Simulation summary

Fm-3m TiN(100) on F-43m GaP(110) by r²SCAN+rVV10 -> minimum distance across the interface d_min 2.63 angstrom, dipole potential step across the interface -1.65 eV
hexagonal Mg(10-10)/cubic SnTe(100) interface by r²SCAN+rVV10 -> minimum distance across the interface d_min 3.01 angstrom, dipole potential step across the interface -0.39 eV
Fm-3m Co2MnSi(111) on R-3m Bi2Te3(0001) by r²SCAN+rVV10 -> minimum distance across the interface d_min 2.60 angstrom
Pnma SrRuO3(010) on P4/nmm PrSF(001) by r²SCAN+rVV10 -> minimum distance across the interface d_min 2.38 angstrom, dipole potential step across the interface -1.87 eV